Computed values

formula & space group & functional & G-modulus [GPa] & tensile modulus [GPa] & Poisson's ratio & calculated density [g/cm^3] & modulus of hydrostatic compression [GPa] & elastic anisotropy (universal index) \\
\hline
Rb2Cr2US6 & C2/m & r²SCAN+rVV10 & 22.6 & 58.1 & 0.29 & 4.31 & 44.6 & 1.2 \\